DFT results

Calculations on In2CaTeS3 (#5) with DFT-HSE06 (remark: doubtful: the cell and its end members may not have kept one structure) yield an energy of mixing from CaIn2Te4 and CaIn2S4 in the I422 structure of 23.63 meV/atom.